Calculations on tetragonal BaCdAsF [P4/nmm] with DFT (PBEsol) yield a unit cell volume of 180.4 Å³ and a number of atoms in the cell of 8.
With DFT (r2SCAN), we obtain for BaAu2Ga5 [C2/m] a volume of the unit cell of 333.6 Å³, a number of atoms in the cell of 16 and a volume per atom of 20.85 Å³.